DFT results

According to r2SCAN+U, trigonal copper indium chromium oxide (Cu2InCrO4) in No. 164 has a total magnetic moment of 3.00 μB/formula unit. According to r2SCAN+U, tetragonal BaMn2(PO4)2 in No. 142 has a net magnetic moment of 0.00 μB/formula unit.